DFT results

When tetragonal SnSi3 (P-4m2) ([100] axis strained uniaxially by -0.8%) is calculated with DFT-PBEsol, the K0 is 78 GPa. We ran r²SCAN, harmonic on LuIr2BeB (I4mm) (element: Ir) and found that its 1D u_rms(Ir) at 298 K (r2SCAN) is 0.056 Å.